DFT results

At the r2SCAN meta-GGA level, CuYZr2 in P4mm, No. 99 shows a plasma frequency of 3.12 eV, a rms Fermi velocity of 2.95 ×10⁵ m/s, a resistivity times mean free path of 16.1 ×10⁻¹⁶ Ω m², a lowest plasma frequency of 1.99 eV, a highest plasma frequency of 3.54 eV and a resistivity times mean free path along best axis of 12.4 ×10⁻¹⁶ Ω m².

At the r2SCAN meta-GGA level, Rh6SiV5 in Immm, No. 71 shows a plasma frequency of 1.85 eV, a rms Fermi velocity of 2.32 ×10⁵ m/s, a resistivity times mean free path of 38.1 ×10⁻¹⁶ Ω m², a lowest plasma frequency of 1.23 eV, a highest plasma frequency of 2.25 eV and a resistivity times mean free path along best axis of 24.5 ×10⁻¹⁶ Ω m².

At the r2SCAN meta-GGA level, BaCa2Mg2Sn2 in R-3m, No. 166 shows a plasma frequency of 1.98 eV, a rms Fermi velocity of 4.95 ×10⁵ m/s, a resistivity times mean free path of 64.5 ×10⁻¹⁶ Ω m², a lowest plasma frequency of 1.65 eV, a highest plasma frequency of 2.13 eV and a resistivity times mean free path along best axis of 59.1 ×10⁻¹⁶ Ω m².

At the r2SCAN meta-GGA level, Sc12Ni6Bi in Im-3 shows a plasma frequency of 1.70 eV, a rms Fermi velocity of 1.39 ×10⁵ m/s and a resistivity times mean free path of 28.6 ×10⁻¹⁶ Ω m².

At the r2SCAN+U level, Cu2FeTi3(PO4)6 in P1 shows a plasma frequency of 0.15 eV, a rms Fermi velocity of 0.17 ×10⁵ m/s, a resistivity times mean free path of 437 ×10⁻¹⁶ Ω m², a lowest plasma frequency of 0.05 eV, a highest plasma frequency of 0.23 eV and a resistivity times mean free path along best axis of 189 ×10⁻¹⁶ Ω m².

According to r2SCAN+U, F11Np2Th in Ibam, No. 72 has a plasma frequency of 0.26 eV, a rms Fermi velocity of 0.42 ×10⁵ m/s, a resistivity times mean free path of 325 ×10⁻¹⁶ Ω m², a lowest plasma frequency of 0.03 eV, a highest plasma frequency of 0.38 eV and a resistivity times mean free path along best axis of 168 ×10⁻¹⁶ Ω m².

According to r2SCAN meta-GGA, Ir2MnRh in I4/mmm, No. 139 has a plasma frequency of 5.48 eV, a rms Fermi velocity of 4.06 ×10⁵ m/s, a resistivity times mean free path of 7.42 ×10⁻¹⁶ Ω m², a lowest plasma frequency of 4.20 eV, a highest plasma frequency of 6.02 eV and a resistivity times mean free path along best axis of 6.36 ×10⁻¹⁶ Ω m².

At the r2SCAN meta-GGA level, La4NiSn in P2_1/m, No. 11 shows a plasma frequency of 1.75 eV, a rms Fermi velocity of 2.34 ×10⁵ m/s, a resistivity times mean free path of 40.8 ×10⁻¹⁶ Ω m², a lowest plasma frequency of 1.33 eV, a highest plasma frequency of 2.24 eV and a resistivity times mean free path along best axis of 25.3 ×10⁻¹⁶ Ω m².

At the r2SCAN+rVV10 level, Rb6Au2OF in R-3m shows a plasma frequency of 1.56 eV, a rms Fermi velocity of 2.75 ×10⁵ m/s, a resistivity times mean free path of 60.3 ×10⁻¹⁶ Ω m², a lowest plasma frequency of 0.97 eV, a highest plasma frequency of 1.78 eV and a resistivity times mean free path along best axis of 48.7 ×10⁻¹⁶ Ω m².

According to r2SCAN meta-GGA, Al9PdSr in P6_3/mmc, No. 194 has a plasma frequency of 4.22 eV, a rms Fermi velocity of 6.92 ×10⁵ m/s, a resistivity times mean free path of 19.9 ×10⁻¹⁶ Ω m², a lowest plasma frequency of 3.89 eV, a highest plasma frequency of 4.37 eV and a resistivity times mean free path along best axis of 18.4 ×10⁻¹⁶ Ω m².

According to r2SCAN meta-GGA, Mg3Rh2Cu3 in Pmmm has a plasma frequency of 4.86 eV, a rms Fermi velocity of 6.99 ×10⁵ m/s, a resistivity times mean free path of 15.7 ×10⁻¹⁶ Ω m², a lowest plasma frequency of 3.35 eV, a highest plasma frequency of 5.80 eV and a resistivity times mean free path along best axis of 11.8 ×10⁻¹⁶ Ω m².

According to r2SCAN meta-GGA, La2Pd2Ag3 in C2/m has a plasma frequency of 3.60 eV, a rms Fermi velocity of 5.19 ×10⁵ m/s, a resistivity times mean free path of 20.6 ×10⁻¹⁶ Ω m², a lowest plasma frequency of 2.75 eV, a highest plasma frequency of 4.19 eV and a resistivity times mean free path along best axis of 15.9 ×10⁻¹⁶ Ω m².